DFT results

formula	symmetry	system	theory	remark	result
Sc2PdSb3	P-4m2	-	LDA	doubtful	DOS within ~0.2 eV of E$_F$ 0.659 states/eV per atom
Cl$_6$Cs$_2$HTl	I4mm	-	HSE06	-	computed energy gap 3.2 eV
C$_{12}$H$_8$Hg$_2$I$_4$N$_6$	P$\bar{1}$	-	r2SCAN+rVV10	-	E$_{form}$ 0.1 eV/atom
ordered Cd$_{0.875}$Hg$_{0.125}$S$_{0.875}$Se$_{0.125}$	Cm	Ga dopant on a Cd site (site 4 of 5), 1 in 14	HSE06	doubtful: it includes the strain energy of another functional's geometry	substitution energy 1.0 eV
La$_2$Pd$_3$Si	Pmm2	-	r2SCAN	-	r2SCAN square-wire resistivity ρ (w = 8 nm, T = 300 K, any SOC correction included) 76.4 μΩ cm; Drude momentum relaxation time of electrons at 300 K in r2SCAN, with any spin-orbit coupling correction included 6.5 fs; phonon-limited resistivity at 77 K from the Ziman formula (r2SCAN, including any spin-orbit correction) 14.12 μΩ cm; intraband plasma energy at the r2SCAN level 3.33 eV; temperature coefficient of the phonon-limited resistivity at 300 K (r2SCAN, with any spin-orbit correction) 0.346 % per K; maximum-to-minimum directional resistivity ratio from r2SCAN with any spin-orbit coupling correction 1.49
Au$_3$C$_3$Ta$_2$Ti$_4$	C2/c	-	r2SCAN	-	computed band gap with SOC 0.00 eV
Hf$_2$Ir$_2$La	I4/mmm	-	PBEsol+SOC	-	free-carrier plasma frequency 3.4 eV; rms Fermi velocity 0.33 ×10⁶ m/s; electronic density of states N(E$_F$) for both spin directions 0.91 per eV per atom; electron–phonon coupling constant λ 0.50; λ$_{tr}$ 0.49; energy below which phonons contribute 50% of the transport coupling constant λ$_{tr}$ 9.6 meV
La4Sb2AsS	P2/m	-	r2SCAN+rVV10	-	interband part of Im ε(ω) at a photon energy of 0.5 eV 0.99; interband part of Im ε(ω) at a photon energy of 0.75 eV 0.50; interband part of Im ε(ω) at a photon energy of 1 eV 0.64; interband part of Im ε(ω) at a photon energy of 1.25 eV 2.4; interband part of Im ε(ω) at a photon energy of 1.5 eV 5.6; interband part of Im ε(ω) at a photon energy of 2 eV 7.6
C$_{14}$H$_{20}$Co$_3$N$_{22}$O$_{10}$	P$\bar{1}$	-	r2SCAN+rVV10	-	E above hull 296 meV/atom; E$_{coh}$ 4.62 eV/atom; ρ 1.88 g cm⁻³
orthorhombic GeSe(100) deposited on tetragonal AgInSe$_2$(110)	-	-	r2SCAN+rVV10 with HSE06 band edges	-	valence band offset ΔE$_v$ (positive if lower in AgInSe$_2$) 0.51 eV; conduction band offset ΔE$_c$ (positive if lower in AgInSe$_2$) 0.96 eV
Br$_6$CrIn	C2	-	r2SCAN+U+rVV10	-	average volume of indium atoms by Bader partitioning 15.0 Å^3; average volume of chromium atoms by Bader partitioning 10.2 Å^3; average volume of bromine atoms by Bader partitioning 34.3 Å^3
Cu$_2$O (copper(I) oxide)	Pn$\bar{3}$m	-	r2SCAN	-	Fröhlich coupling constant α for electrons 0.178; polaron binding energy E$_{pol}$ (electron) 10 meV; polaron effective mass m*$_p$ (electron) 0.97 mₑ; hole–LO-phonon Fröhlich coupling α$_h$ 0.195; polaron binding energy for holes 11 meV; polaron-renormalized hole effective mass 1.6 mₑ
beta-N$_2$SZr$_2$	-	-	r2SCAN	-	electronic dielectric constant 8.59; ionic dielectric constant 13.1; index of refraction 2.93; double refraction 0.013; below-bandgap Fresnel reflectance 0.241; electronic dipole polarizability 12.5 Å³ per formula unit
InSiTe	R$\bar{3}$m	at 600 K	r2SCAN+rVV10	-	intragranular κ$_{lat}$ along the a axis (grain size 100 nm) 5.9 W/mK; intragranular κ$_{lat}$ along the b axis (grain size 100 nm) 5.9 W/mK; lattice thermal conductivity along the c axis within a single 100 nm grain 0.59 W/mK
MoSeS (molybdenum sulfide selenide)	P$\bar{6}$m2	-	r2SCAN	-	powder d$_{eff}$ 7.59 pm/V; maximum SHG coefficient d for parallel pump and harmonic polarizations 11.0 pm/V; Miller coefficient 0.005 pm/V
ordered Cd$_{0.5}$Zn$_{0.5}$Ga$_2$S$_4$	P$\bar{4}$	-	r2SCAN	-	electron effective mass 0.25 mₑ